Computed values

formula, space group, system, functional, remark, result
monoclinic Ca2ScZrAs4, P2/m, -, r2SCAN, -, unscreened plasma frequency 3.02 eV; Fermi velocity vF (rms) 5.30 ×10⁵ m/s; product of resistivity and mean free path 30.3 ×10⁻¹⁶ Ω m²; minimum plasma frequency 2.32 eV; maximum plasma frequency 3.32 eV; electrical resistivity times electron mean free path (ρ·λ) for transport along the best axis 24.9 ×10⁻¹⁶ Ω m²
monoclinic MgHf5N6, C2/m, -, r2SCAN, -, "CIE 1976 lightness 91; CIELAB red-green coordinate a* -6; CIELAB b* (+ yellow, − blue) 23; CIELAB chroma 23"
orthorhombic Ba2BiSb, Amm2, -, r2SCAN+rVV10, -, 5p orbital population per Ba atom (occupied states) 6.0; occupied Ba 5p band center relative to the Fermi level -14.01 eV; 6s orbital population per Bi atom (occupied states) 1.8; occupied Bi 6s band center relative to the Fermi level -10.30 eV; 6p orbital population per Bi atom (occupied states) 4.4; occupied Bi 6p band center relative to the Fermi level -1.76 eV
Cd3Cr9AsS15, Pm, (010) surface, r2SCAN, -, surface energy γ 0.9 J/m^2
CrVO4-type InVO4, -, -, DD-r2SCANH with spin-orbit coupling, -, theoretical Eg 5.8 eV
C_Si at the Ti5Si3(0001)/Si(111) interface, -, 1.95·10¹⁴ at./cm², r2SCAN, another sort of site lies lower; the contact is strongly strained; the reference site may not be converged; a lone dopant may differ; an idealized interface; this method failed its lab check, interfacial segregation energy (Si bulk reference) -2.72 eV; dopant energy at the interface relative to that in bulk Ti5Si3 -3.45 eV; dopant energy difference (Ti5Si3 interior minus Si interior) 0.73 eV
cubic FeCoAs, F-43m, -, r2SCAN, -, magnetic moment at the Fe site 3.05 μB; magnetic moment at the Co site 1.04 μB
monoclinic Na3HoCl6, P2_1/c, "(001) slab, 20.1 Å slab", PBEsol, -, average nearest-neighbor distance 2.643 Å; slab thickness d between the centres of the outermost atoms 20.08 Å; minimum nearest-neighbour distance 2.553 Å